DFT results

ordered Ga0.5Al0.5N (P3m1), missing Ga atom, at the allowed chemical potentials that minimize its formation energy by r2SCAN with HSE06 band edges -> formation energy with Fermi level in mid gap 6.76 eV
In2CuAgS4 (I-42m), Sr substitutional on Ag, at the allowed chemical potentials that minimize its formation energy by r2SCAN with HSE06 band edges -> formation energy with Fermi level in mid gap 1.19 eV
rhombohedral AgBiSe2 (R-3m), interstitial Se, in the growth that favours it most by r2SCAN with HSE06 band edges (remark: further charges may be stable) -> formation energy with Fermi level in mid gap 1.33 eV
ordered Mg0.25Cd0.75O (P-43m), Al substitutional on Mg, at the allowed chemical potentials that minimize its formation energy by r2SCAN with HSE06 band edges (remark: Its formation energy is below zero at every Fermi level, so either the crystal takes up this defect in bulk, or a competing phase that would limit it isn't listed) -> formation energy with Fermi level in mid gap -1.77 eV
HfRu2Si (Fm-3m), N substitutional on Si, at the allowed chemical potentials that minimize its formation energy by r2SCAN with HSE06 band edges (remark: further charges may be stable) -> formation energy with Fermi level in mid gap 4.50 eV
barium metaantimonate (P-31m), H interstitial, at the allowed chemical potentials that minimize its formation energy by r2SCAN with HSE06 band edges (remark: further charges may be stable) -> formation energy with Fermi level in mid gap 0.07 eV
monoclinic rubidium tantalate (C2/m), native Rb interstitial, at the allowed chemical potentials that minimize its formation energy by r2SCAN with HSE06 band edges (remark: further charges may be stable) -> formation energy with Fermi level in mid gap -0.37 eV
Li8Ta2O9 (P-1), Mg on Li's site, site 2i at 0.29 0.63 0.05, in the growth that favours it most by r2SCAN with HSE06 band edges (remark: further charges may be stable) -> formation energy with Fermi level in mid gap -1.20 eV
GeAsSe (C2/m), N on Se's site, in the growth that favours it most by r2SCAN+rVV10 with HSE06 band edges -> formation energy with Fermi level in mid gap 2.88 eV
half-Heusler CoHfSb, C substitutional on Sb, at the allowed chemical potentials that minimize its formation energy by r2SCAN with HSE06 band edges -> formation energy with Fermi level in mid gap 5.34 eV
InAgTeS (Cc), F substitutional on S, at the allowed chemical potentials that minimize its formation energy by r2SCAN+rVV10 with HSE06 band edges -> formation energy with Fermi level in mid gap 1.16 eV
Ca8SrAs6 (R-3), La substitutional on Ca, 6c site at fractional coordinates (0, 0, 0.33), growth optimized for forming this defect by r2SCAN+rVV10 with HSE06 band edges (remark: further charges may be stable) -> formation energy with Fermi level in mid gap 0.16 eV
arsenopyrite-type RuSbTe, missing Ru atom, at the allowed chemical potentials that minimize its formation energy by r2SCAN with HSE06 band edges (remark: further charges may be stable) -> formation energy with Fermi level in mid gap 2.03 eV
gallium(II) selenide (C2/m), P substitutional on Se, 4i site at (0.34, 0, 0.32), under the growth conditions most favorable for the defect by r2SCAN+rVV10 with HSE06 band edges -> formation energy with Fermi level in mid gap 0.72 eV
ordered Sb2Se0.75S2.25 (P-1), native S interstitial, at the allowed chemical potentials that minimize its formation energy by r2SCAN+rVV10 with HSE06 band edges (remark: further charges may be stable) -> formation energy with Fermi level in mid gap 0.84 eV
anti-K2NiF4-type Ca4Sb2O, O antisite on the Sb site, at the allowed chemical potentials that minimize its formation energy by r2SCAN+rVV10 with HSE06 band edges -> formation energy with Fermi level in mid gap 1.89 eV
MgAg2SiSe3S (Cm), N substitutional on S, at the allowed chemical potentials that minimize its formation energy by r2SCAN with HSE06 band edges (remark: further charges may be stable) -> formation energy with Fermi level in mid gap 2.20 eV
Cu2BaO2 (I4_1/amd), Mg substitutional on Cu, at the allowed chemical potentials that minimize its formation energy by r2SCAN with HSE06 band edges -> formation energy with Fermi level in mid gap 2.46 eV
aktashite (Hg3Cu6As4S12), Li substitutional on Hg, at the allowed chemical potentials that minimize its formation energy by r2SCAN with HSE06 band edges -> formation energy with Fermi level in mid gap -0.45 eV
C15H13F (Cc), O on F's site, in equilibrium with the phases into which the crystal would decompose by r2SCAN+rVV10 with HSE06 band edges (remark: further charges may be stable) -> formation energy with Fermi level in mid gap 1.03 eV
GaNi2Ti2Sb (I-42d), missing Sb atom, at the allowed chemical potentials that minimize its formation energy by r2SCAN with HSE06 band edges (remark: further charges may be stable) -> formation energy with Fermi level in mid gap 3.58 eV
YCN2F (P2_1/m), native F interstitial, Δμ from equilibrium with the host's decomposition products by r2SCAN with HSE06 band edges (remark: further charges may be stable) -> formation energy with Fermi level in mid gap 2.67 eV
HgCuAgSiSe4 (I-4), N substitutional on Se, at the allowed chemical potentials that minimize its formation energy by r2SCAN with HSE06 band edges -> formation energy with Fermi level in mid gap 3.26 eV
Sr2CaWO6 (P21/c), interstitial H, in the growth that favours it most by r2SCAN with HSE06 band edges (remark: further charges may be stable) -> formation energy with Fermi level in mid gap 0.28 eV
InAlSb2 (R3m), C on Sb's site, site 3a at 0 0 0.62, in the growth that favours it most by r2SCAN+rVV10 with HSE06 band edges -> formation energy with Fermi level in mid gap 1.96 eV
LiNbO3-type zinc metagermanate, Sb substitutional on Ge, at the allowed chemical potentials that minimize its formation energy by r2SCAN with HSE06 band edges -> formation energy with Fermi level in mid gap -0.74 eV
MgBa4Si2N6 (Fddd), missing Ba atom, Wyckoff site 16g, x = 0.12, y = 0.12, z = 0.47, growth conditions minimizing the defect's E_form by r2SCAN with HSE06 band edges (remark: further charges may be stable) -> formation energy with Fermi level in mid gap 2.42 eV
antifluorite diberyllium carbide, vanadium substitutional on Be, at the allowed chemical potentials that minimize its formation energy by r2SCAN with HSE06 band edges -> formation energy with Fermi level in mid gap 4.19 eV
SrAl2GeO6 (C2/c), O vacancy, site 8f at 0.14 0.21 0.7, in the growth that favours it most by r2SCAN with HSE06 band edges (remark: further charges may be stable) -> formation energy with Fermi level in mid gap 1.32 eV
ordered Hg0.5Zn0.5Se (Pna2_1), Se antisite on the Zn site, at the allowed chemical potentials that minimize its formation energy by r2SCAN+rVV10 with HSE06 band edges -> formation energy with Fermi level in mid gap 1.39 eV
Ag2TeS3 (Cc), F on S's site, site 4a at 0.26 0.46 0.68, in the growth that favours it most by r2SCAN with HSE06 band edges -> formation energy with Fermi level in mid gap 0.88 eV
InBa2SbSe5 (Cmc2_1), Sb antisite on the In site, at the allowed chemical potentials that minimize its formation energy by r2SCAN+rVV10 with HSE06 band edges (remark: further charges may be stable; By its imaginary polar vibration the perfect crystal would distort at 0 K, and these numbers are for the undistorted form) -> formation energy with Fermi level in mid gap 0.39 eV